Calculated properties

[PET-OMAD-S (machine-learned potential)] Ni3Sn4 (C2/m): unit cell volume = 244.2 Å³, number of atoms in the cell = 14
[LDA] hexagonal C3FLa2NaO9 (P-6m2): unit cell volume (16 atoms) = 185.3 Å³
[PBEsol] chalcopyrite-type zinc germanium phosphide: unit cell volume = 316.4 Å³, number of formula units Z = 4
[HSE06] cubic CNi3Pd (Pm-3m): unit cell volume = 53.19 Å³, number of formula units Z = 1